Computed values

InGa5O8F2 (C2/m)
functional: rev-vdW-DF2
net moment per formula unit: 0.00 μB

tetragonal Co$_{4}$Nb$_{5}$TiW$_{2}$ (I4/mmm, tetragonal)
functional: HSEsol
remark: another spin order may be lower
net moment: 5.75 μB/formula unit

hexagonal Be$_{2}$Rh (P$\bar{6}$2m, hexagonal)
functional: r²SCAN
total magnetic moment per formula unit: 0.00 μ_B

Al5MoRh4 (P4/mmm)
functional: LDA
total magnetic moment: 0.00 μB/formula unit

trigonal bismuth monotelluride (P$\bar{3}$m1, trigonal)
functional: rev-vdW-DF2
total magnetic moment per formula unit: 0.00 μB

LuVAsO (Pmma)
functional: r2SCAN+D3(BJ)
net moment per formula unit: 0.00 μB

trigonal Ir$_{2}$O$_{6}$Sr (P$\bar{3}$1m, trigonal)
functional: GGA-PBEsol
magnetic moment: 0.29 μB per formula unit

tetragonal ClCsSrTe (P4/nmm, tetragonal)
functional: r²SCAN
net magnetisation: 0.00 μB per formula unit

epsilon-iron(III) oxide
functional: r2SCAN+U
magnetic moment per formula unit: 0.00 μB

orthorhombic Gd$_{2}$NbO$_{5}$ (Pnma, orthorhombic)
functional: r²SCAN
remark: the magnetic order is undecided
net moment per formula unit: 0.00 μB

orthorhombic GaGd (Cmcm, orthorhombic)
functional: r²SCAN
total spin moment: 7.7 μB/formula unit

tetragonal CrGa$_{2}$V$_{5}$ (P$\bar{4}$m2, tetragonal)
functional: r²SCAN
net magnetic moment: 0.35 μB per formula unit

triclinic Cs$_{2}$Np$_{3}$O$_{14}$Se$_{2}$ (P$\bar{1}$, triclinic)
functional: r²SCAN
total magnetic moment: 0.00 μB/formula unit

monoclinic Au$_{6}$Ga$_{2}$Mn (C2/c, monoclinic)
functional: r²SCAN
net magnetic moment: 4.47 μB/formula unit

orthorhombic Fe$_{3}$Ge$_{2}$MoW$_{2}$ (Pmmm, orthorhombic)
functional: rSCAN
remark: another spin order may be lower
magnetic moment: 7.37 μB/formula unit

rhombohedral F$_{6}$O$_{6}$P$_{4}$ (R3, rhombohedral)
functional: r2SCAN+D4
total magnetic moment per formula unit: 0.00 μ_B